Computed values

Within PET-MAD-S 1.6 (machine-learned potential), BeCd3TeS3 (space group #160) is found to have a unit-cell volume (hexagonal axes) of 581.3 Å³ and a number of formula units Z of 3.
Within PW91, TiSiO4 (space group #65) is found to have a unit-cell volume of 112.6 Å³, a number of formula units Z of 2 and a volume per atom of 9.379 Å³.
Within r2SCAN+rVV10, KLaTiO4 (space group P4/nmm) is found to have a unit-cell volume (Z = 2) of 196.2 Å³.
LaBiO2S (space group #11) was studied in HSE06, where its unit-cell volume (10 atoms) equals 202.1 Å³.
Within PET-MAD-S 1.6 (machine-learned potential), In2GaSb3 (space group #44) is found to have a unit-cell volume of 394.4 Å³ and a number of atoms in the cell of 12.
RbScTi2O6 (space group C2/c) was studied in r2SCAN, where its unit-cell volume equals 662.4 Å³ and its number of formula units Z equals 4.
Within PET-OMat-S (machine-learned potential), ordered CdSe0.5S0.25Te0.25 (space group #121) is found to have a unit-cell volume (16 atoms) of 486.1 Å³.
Within OFR2, RbK2Cu3As2 (space group #166) is found to have a unit-cell volume (hexagonal axes, Z = 3) of 584.0 Å³ and a volume per atom of 24.33 Å³.